ZrGeO4 (Cmmm) by r²SCAN -> unit cell volume (12 atoms) 133.8 Å³
silver sesquioxide (Fdd2, no. 43) by SevenNet-l3i5+D3(BJ) (machine-learned potential) -> cell volume 510.1 Å³, number of atoms in the cell 40